compound; space group; method; result
ThSrF6; Fm-3m; r2SCAN meta-GGA; "energy above the convex hull 153 meV per atom; cohesive energy 5.88 eV atom⁻¹; density ρ 3.57 g/cm³; E_form (SOC) -4.256 eV atom⁻¹"
ReMo6Nb11O48; P1; HSE06 hybrid DFT; V/N 13.9 Å³ per atom